| Crystal | Space group | Case | measured | Functional | Remark | Result |
|---|---|---|---|---|---|---|
| monoclinic AlIn4N3P2 | #8 | - | - | r2SCAN meta-GGA | - | ΔE_f -0.28 eV/atom |
| orthorhombic AlAsBaO | #63 | - | - | r2SCAN meta-GGA | - | density 5.04 g/cm3; E_hull (compound itself excluded from the hull) 118 meV atom⁻¹; cohesive energy 4.85 eV/atom |
| monoclinic CaO12P3TiW | #9 | - | - | r2SCAN+U | - | CBM effective mass 11.00 m_e |
| LaPS | Pnma | - | - | r2SCAN meta-GGA | - | La a-axis RMS displacement at 298 K 0.075 Å; La rms displacement from equilibrium along b, ⟨u_b²⟩^(1/2), at 298 K 0.072 Å; u_rms,∥c(La, 298 K) 0.086 Å; P a-axis RMS displacement at 298 K 0.088 Å; P rms displacement from equilibrium along b, ⟨u_b²⟩^(1/2), at 298 K 0.086 Å; u_rms,∥c(P, 298 K) 0.089 Å |
| monoclinic Ba3InN | #12 | - | - | r2SCAN+rVV10 | - | fractional change in magnetic moment per fractional change in volume 0.22; bulk modulus of elasticity 20.7 GPa |
| Ca3LaMn2Ge2O12 | P-1 | - | - | r2SCAN meta-GGA | - | volume 10.8 Å^3/atom |
| monoclinic Ge2N6Sr5 | #15 | Sb(Ge) defect, chemical potential limit: equilibrium with host decomposition phases | - | r2SCAN with HSE06 band edges | further charges may be stable | E_form (E_F at midgap) 3.05 eV |
| cubic Ba2Mg6PdZn | #225 | - | - | r2SCAN meta-GGA | - | Drude plasma frequency 2.70 eV; Fermi velocity v_F (rms) 4.84 ×10⁵ m/s; figure of merit ρ_0λ 35.4 ×10⁻¹⁶ Ω m²; current spin polarisation P 31 % |
| Gd3CuO6 | P-1 | - | - | r2SCAN+U with the gap of HSE06, with independent particles | - | film k at 365 nm 0.81; refractive index n of the film at 365 nm 2.39 |
| BaC2O4 | P-1 | - | - | r2SCAN meta-GGA | - | hydrostatic pressure coefficient of the energy gap -108 meV/GPa; calculated change in band gap per unit volumetric strain 2.17 eV; bulk modulus of elasticity 20.0 GPa |
| orthorhombic O3PbSr | #62 | - | density = 7.828 g/cm³ (perovskite, from unit-cell volume) | r2SCAN meta-GGA | - | density 7.71 g/cm3; E_hull (compound itself excluded from the hull) -23 meV atom⁻¹; cohesive energy 4.56 eV/atom |
| monoclinic Br6HMoTl | #5 | - | - | r2SCAN+U+rVV10 | - | ⟨V_Bader⟩(Tl) 26.3 Å^3; ⟨V_Bader⟩(Mo) 15.0 Å^3; ⟨V_Bader⟩(H) 3.5 Å^3; ⟨V_Bader⟩(Br) 36.6 Å^3 |
| cubic Cr4IrRu | #216 | ruthenium-99 Mössbauer spectra | - | r2SCAN meta-GGA | - | Ru IS vs. Ru metal -0.14 mm/s; Ru Mössbauer quadrupole coupling constant e²qQ 0.00 mm/s |
| Pnnm FeAs2(101)/P4_2/mnm MnO2(110) junction | - | - | - | r2SCAN+rVV10 | - | shortest interatomic distance across the interface 1.79 Å; interface dipole potential step ΔV -2.26 eV |
| monoclinic Ag2HgSeSiTe3 | #8 | hole transport | - | r2SCAN + SOC | The undoped crystal's own electrons and holes change the coefficient by 10 μV/K or more up to 10¹⁸ per cm³ at 600 K and up to 10¹⁹ at 900 K, and the second set's often at heavier doping and lower temperature too. Those values, of which some even have their sign reversed, hang on the gap, and on giving electrons and holes the same relaxation time. r2SCAN usually makes a gap too narrow. HSE06 gives these bands a gap of 0.83 eV | thermopower S with 1e+18 carriers/cm³ at 300 K 364 μV/K; thermopower S with 1e+19 carriers/cm³ at 300 K 187 μV/K; thermopower S with 1e+20 carriers/cm³ at 300 K 86 μV/K; thermopower S with 1e+21 carriers/cm³ at 300 K 44 μV/K |
| RbAs4O6At | P6/mmm | - | - | HSE06 hybrid DFT | - | calculated energy band gap 3.26 eV |